Calculated properties

Q: What does GGA-PBEsol give for PdCu (space group R-3m)?
A: The volume of the conventional unit cell (hexagonal axes) is 77.93 Å³ and the number of formula units Z is 3.

Task: estimate the r2SCAN+rVV10 result for Cu2Mo2S5 (space group P-3).
Answer: unit cell volume (Z = 6) 994.7 Å³

Task: estimate the GGA-PBEsol result for Ba2Zn2AsSbF2 (space group P4mm).
Answer: conventional cell volume (8 atoms) 175.7 Å³ and volume per atom 21.97 Å³

Q: What does HSE06+D3 give for PbBrF (space group P4/nmm)?
A: The unit cell volume is 129.4 Å³ and the number of atoms in the cell is 6.

Task: estimate the r²SCAN result for Li3ScAs2 (space group P-3m1).
Answer: unit-cell volume (Z = 1) 95.70 Å³ and volume per atom 15.95 Å³

Q: What does LDA give for Rb2ZrBr5Cl (space group I4mm)?
A: The volume of the unit cell (Z = 2) is 531.8 Å³.

Task: estimate the r²SCAN result for Ca4Cu8PbGeAs6 (space group I-42m).
Answer: unit cell volume (Z = 2) 725.6 Å³ and volume per atom 18.14 Å³

Task: estimate the r²SCAN result for Ag2CuSnTe4 (space group I-42m).
Answer: unit-cell volume (Z = 2) 494.2 Å³

Q: What does r2SCAN0 give for AlB2-type NbB2 (space group P6/mmm)?
A: The unit cell volume is 27.21 Å³ and the number of formula units Z is 1.

Q: What does r²SCAN give for KCN (space group Imm2)?
A: The conventional cell volume (Z = 2) is 135.9 Å³.

Q: What does LDA give for IrNiCu4 (space group P4/mmm)?
A: The cell volume V is 68.55 Å³ and the number of formula units Z is 1.

Q: What does MS-B86bl give for NiCu (space group Pm-3m)?
A: The unit cell volume is 21.90 Å³, the number of formula units Z is 1 and the volume per atom is 10.95 Å³.

Q: What does r²SCAN give for Ni2Pd3Au (space group Pmma)?
A: The unit-cell volume (Z = 2) is 167.5 Å³.

Task: estimate the PET-OMat-S (machine-learned potential) result for Pt2Si3 (space group P6_3/mmc).
Answer: cell volume (10 atoms) 163.0 Å³

Q: What does r2SCAN+rVV10 give for Rb6HgS4 (space group P6_3mc)?
A: The cell volume (22 atoms) is 729.7 Å³.

Q: What does r²SCAN give for rock-salt SnTe (space group Fm-3m)?
A: The conventional cell volume is 258.3 Å³ and the number of formula units Z is 4.